{"compound": "Ba2 O5 Y2", "space_group": "C2/m, No. 12", "system": "V_O, Wyckoff position 2a at (0, 0, 0), chemical potentials most favourable to the defect", "method": "r²SCAN with HSE06 band edges", "remark": "further charges may be stable", "formation energy with Fermi level in mid gap [eV]": -1.24}
{"compound": "Cl2 Hg2 O2 Sr1", "space_group": "P2_1/c, No. 14", "system": "H_i, chemical potential limit: equilibrium with host decomposition phases", "method": "r²SCAN with HSE06 band edges", "remark": "further charges may be stable", "formation energy with Fermi level in mid gap [eV]": 0.51}
{"compound": "Nd2 O5 S2 Ti2", "space_group": "I4/mmm, No. 139", "system": "F_O, 8g position, fractional coordinates 0, 0.5, 0.1, growth environment where the defect forms most readily", "method": "r²SCAN with HSE06 band edges", "remark": "further charges may be stable", "formation energy with Fermi level in mid gap [eV]": -0.37}
{"compound": "Ba1 Mg3 N4 Ti1", "space_group": "Cm, No. 8", "system": "Al_Mg, Wyckoff position 2a at (0.65, 0, 0.83), chemical potentials most favourable to the defect", "method": "r²SCAN with HSE06 band edges", "remark": "further charges may be stable", "formation energy with Fermi level in mid gap [eV]": -0.32}
{"compound": "Cu3SbSe3", "space_group": "Pnma", "system": "Se on Sb's site, in the growth that favours it most", "method": "r²SCAN with HSE06 band edges", "formation energy with Fermi level in mid gap [eV]": 1.34}
{"compound": "O1 Zn1", "space_group": "P6_3mc, No. 186", "system": "V_Zn, Wyckoff position 2b at (1/3, 2/3, 0.83), growth conditions that minimize the defect formation energy", "method": "r²SCAN with HSE06 band edges", "remark": "further charges may be stable", "formation energy with Fermi level in mid gap [eV]": 3.79}
{"compound": "In1 S1", "space_group": "Pnnm, No. 58", "system": "Se_S, under the most favorable growth conditions for the defect", "method": "r²SCAN with HSE06 band edges", "formation energy with Fermi level in mid gap [eV]": 0.15}
{"compound": "C15H12Br2N2O3", "space_group": "Cc, No. 9", "system": "V_H, 4a site at x = 0.25, y = 0.03, z = 0.76, in equilibrium with the competing phases the host would decompose into", "method": "r²SCAN+rVV10 with HSE06 band edges", "remark": "further charges may be stable", "formation energy with Fermi level in mid gap [eV]": 1.43}
{"compound": "Ge1 Mg1 O3", "space_group": "Pbca, No. 61", "system": "Ge_Mg, growth environment most conducive to this defect, lattice site 8c (0.15, 0.12, 0.16)", "method": "r²SCAN with HSE06 band edges", "remark": "further charges may be stable", "formation energy with Fermi level in mid gap [eV]": -0.07}
{"compound": "La2TiO5", "space_group": "Pnma", "system": "Er on La's site, site 4c at 0.1 0.25 0.22, in the growth that favours it most", "method": "r²SCAN with HSE06 band edges", "remark": "further charges may be stable", "formation energy with Fermi level in mid gap [eV]": 0.40}
{"compound": "pseudobrookite-type MgTi2O5", "system": "Li_Mg, under the most favorable growth conditions for the defect", "method": "r²SCAN with HSE06 band edges", "remark": "further charges may be stable", "formation energy with Fermi level in mid gap [eV]": 0.64}
{"compound": "Bi2Mg4O9", "space_group": "P-3c1", "system": "Al on Mg's site, site 4d at 1/3 2/3 0.02, in equilibrium with the phases into which the crystal would decompose", "method": "r²SCAN with HSE06 band edges", "remark": "further charges may be stable", "formation energy with Fermi level in mid gap [eV]": -0.16}
{"compound": "K1 P3 Si2", "space_group": "C2/c, No. 15", "system": "Al_Si, Wyckoff position 8f (0.25, 0.19, 0.75), at the chemical potential limit most favorable to the defect", "method": "r²SCAN with HSE06 band edges", "formation energy with Fermi level in mid gap [eV]": 0.53}
{"compound": "ordered Mg0.5Zn0.5Se", "space_group": "Cm, No. 8", "system": "V_Zn, Wyckoff position 2a at (0.75, 0, 0.25), chemical potentials most favourable to the defect", "method": "r²SCAN+rVV10 with HSE06 band edges", "formation energy with Fermi level in mid gap [eV]": 1.51}
{"compound": "Cu2CdSiS4", "space_group": "Pmn21", "system": "Cu vacancy, in the growth that favours it most", "method": "r²SCAN with HSE06 band edges", "formation energy with Fermi level in mid gap [eV]": -0.11}
{"compound": "RbAgSe4", "space_group": "P212121", "system": "O on Se's site, site 4a at 0.19 0.86 0.1, in the growth that favours it most", "method": "r²SCAN+rVV10 with HSE06 band edges", "remark": "further charges may be stable", "formation energy with Fermi level in mid gap [eV]": 1.20}
{"compound": "Hf2N2Se", "space_group": "P63/mmc", "system": "C on N's site, in the growth that favours it most", "method": "r²SCAN with HSE06 band edges", "formation energy with Fermi level in mid gap [eV]": 1.49}
{"compound": "FeSi-type RuSi", "space_group": "P213", "system": "Si vacancy, in the growth that favours it most", "method": "r²SCAN with HSE06 band edges", "remark": "further charges may be stable", "formation energy with Fermi level in mid gap [eV]": 1.66}
{"compound": "Ge1 P1 Rb3 Se7", "space_group": "P-1, No. 2", "system": "F_Se, most favourable growth environment for this defect, position 2i, (x, y, z) = (0.46, 0.08, 0.28)", "method": "r²SCAN+rVV10 with HSE06 band edges", "formation energy with Fermi level in mid gap [eV]": 1.07}
{"compound": "Ca1 Cu1 Se2 Te1 Y1", "space_group": "Cmcm, No. 63", "system": "V_Te, under the most favorable growth conditions for the defect", "method": "r²SCAN+rVV10 with HSE06 band edges", "remark": "further charges may be stable", "formation energy with Fermi level in mid gap [eV]": 2.92}
{"compound": "Bi7 Nb3 O18", "space_group": "P1, No. 1", "system": "N_O, Wyckoff position 1a at (0.24, 0.07, 0.16), chemical potentials most favourable to the defect", "method": "r²SCAN with HSE06 band edges", "formation energy with Fermi level in mid gap [eV]": 2.94}
{"compound": "Ca2(C2O4)Cl2·2H2O", "space_group": "C2/m, No. 12", "system": "S_O, 8j site, fractional coordinates 0.11, 0.32, 0.99, in equilibrium with the competing phases the host would decompose into", "method": "r²SCAN with HSE06 band edges", "remark": "further charges may be stable", "formation energy with Fermi level in mid gap [eV]": 1.98}
{"compound": "orthorhombic BaNb2O6", "space_group": "C222_1, No. 20", "system": "V_O, growth environment most conducive to this defect, lattice site 8c (-0.0, 0.16, 0.61)", "method": "r²SCAN with HSE06 band edges", "remark": "further charges may be stable; The perfect crystal gains by a distortion that a defect or a carrier set off in another calculation, so it is probably unstable at 0 K, and these numbers are for the undistorted form", "formation energy with Fermi level in mid gap [eV]": -2.45}
{"compound": "Ga4 O8 Ti1", "space_group": "C2/m, No. 12", "system": "Si_Ga, most favourable growth environment for this defect, position 4i, (x, y, z) = (0.46, 0, 0.29)", "method": "r²SCAN with HSE06 band edges", "remark": "further charges may be stable", "formation energy with Fermi level in mid gap [eV]": -1.14}